Calculated properties

With r2SCAN shifted to the HSE06 gap, we obtain for CdTcF6 in #148 a refractive index at 589 nm (across c) of 1.60 and a refractive index at 589 nm (along c) of 1.62.
Calculations on SrMg3Rh2 in #191 with r2SCAN meta-GGA yield a wavelength (dip in reflectance) of 440 nm and a reflectance (dip in reflectance) of 49 %.
With r2SCAN meta-GGA, we obtain for CaMg6Zn6 in #71 a states at the Fermi level per eV per atom of its element (Ca 3d) of 0.74 and a states at the Fermi level per eV per atom of its element (Zn 3d) of 0.006.
Calculations on Ca2Au2Sn3 in #12 with r2SCAN meta-GGA yield a unscreened plasma energy of free electrons of 5.27 eV, a least unscreened plasma energy over polarisations of 4.27 eV, a lowest plasmon of 12.19 eV, a plasmonic quality −ε1/ε2 at 633 nm of 0.49, a sunlight absorbed by an opaque piece of 34 % and a daylight through a 10 nm film of 28 %.
Calculations on PdInSn in #131 with PET-MAD-S 1.6 (machine-learned potential) yield a lowest optical phonon at the zone centre (negative if imaginary) of 76.19 cm⁻¹.
With HSE06 + spin-orbit coupling, we obtain for holes in SrZn(SeO4)2 in R-3 (remark: The holes are so heavy that they may hop rather than move in bands, which the calculation assumes) a Seebeck coefficient at 900 K (doping 1e+18 per cm³) of 902 μV/K, a Seebeck coefficient at 900 K (doping 1e+19 per cm³) of 703 μV/K, a Seebeck coefficient at 900 K (doping 1e+20 per cm³) of 505 μV/K and a Seebeck coefficient at 900 K (doping 1e+21 per cm³) of 306 μV/K.
Calculations on an O interstitial in spinel CoMn2O4 with r2SCAN+U yield a binding energy of one added O atom of -1.70 eV, a volume that one added O atom takes up of 9.7 Å³, a change of the cell's net moment with one O atom added of 0.00 μB and a size of the change of volume on adding one O atom of 9.73 Å³.
With r2SCAN meta-GGA, we obtain for La incorporated on the Hf sublattice adjacent to Al incorporated on the Hf sublattice in m-HfO2 a binding energy (positive if they attract) (Al_Hf(-1) + La_Hf(-1) → Al_Hf–La_Hf(-2)) of 0.44 eV.
With r2SCAN meta-GGA, we obtain for SnPbYI7 in #8 (remark: without LO-TO splitting) a top optical phonon of 182 cm-1.
Calculations on PbO2 in #141 (at 300 K) with r2SCAN meta-GGA yield a median speed (heat carriers along the worst direction) of 1.6 km/s and a median lifetime (heat carriers along the worst direction) of 6.8 ps.
Calculations on LaY2RhAl3Si2 in #38 with r2SCAN meta-GGA yield a field gradient Vzz (Rh) of 3.11 ×10²¹ V/m², a field gradient's asymmetry (Rh) of 0.21, a field gradient Vzz (Si) of -3.89 ×10²¹ V/m² and a field gradient's asymmetry (Si) of 0.31.
Calculations on MgHg2CdSe4 in #121 with r2SCAN+rVV10 shifted to the HSE06 gap yield a calculated onset above band gap of 0.04 eV, an onset of direct absorption at 10 per μm of 2.49 eV, a direct absorption at 589 nm of 7.6 per μm and an efficiency of an ideal solar cell 0.5 μm thick by direct absorption of 31.7 %.
With r2SCAN+rVV10, we obtain for Rb3PrSm2Se6 in #12 (remark: 4f levels left out) an energy above hull of 1 meV/atom and a density of 5.10 g/cm³.
Calculations on Cmcm YGe3(010) on P63mc InN(10-10) with r2SCAN+rVV10 yield a shortest distance across of 1.93 Å and an interface dipole of 0.34 eV.
With r2SCAN meta-GGA, we obtain for Eu3AuO6 in P-1 an elastic constant (C24) of -7.8 GPa, an elastic constant (C25) of -9.2 GPa, an elastic constant (C26) of 13.7 GPa, an elastic constant (C34) of -3.4 GPa, an elastic constant (C35) of -25.3 GPa and an elastic constant (C36) of 3.0 GPa.
With r2SCAN meta-GGA, we obtain for ThNiIn in #189 an interband ε2 (3 eV) of 15 and an interband ε2 (5 eV) of 8.1.